First-principles data

Calculations on MoW4Ta2 [R-3m] with rVV10 yield a volume of 17 Å³ per atom.

Calculations on A15 trichromium silicide with DFT (LDA) yield a lowest optical phonon at the zone centre (negative if imaginary) of 216.6 cm⁻¹.

With DFT-r2SCAN, we obtain for Ga2AgPt9 [P4/mmm] a plasma frequency of 4.67 eV, a rms Fermi velocity of 3.56 ×10⁵ m/s, a resistivity times mean free path of 9.26 ×10⁻¹⁶ Ω m², a lowest plasma frequency of 3.96 eV, a highest plasma frequency of 4.99 eV and a resistivity times mean free path along best axis of 8.10 ×10⁻¹⁶ Ω m².

Calculations on ScZrRuPt [F-43m] (+1% biaxial strain in the (001) plane) with MS2 (remark: doubtful) yield an energy relative to the unstrained cell of -0.555 meV/atom.

Calculations on Al2GaNi2 [P3m1] with DFT-r2SCAN yield a net magnetic moment of 0.0 μB per atom.

With DFT-r2SCAN, we obtain for MnNb8 [I4/mmm] (remark: without LO-TO splitting) a highest zone-center phonon frequency of 224 cm⁻¹.

With DFT-r2SCAN, we obtain for GaNiNd3Se7 [P63] a quadrupole coupling size (Ga) of 3.97 MHz and a highest NQR line (Ga) of 1.98 MHz.

With DFT-r2SCAN, we obtain for ZnAs4 [P21/c] a states at the Fermi level of 0.028 per eV per atom.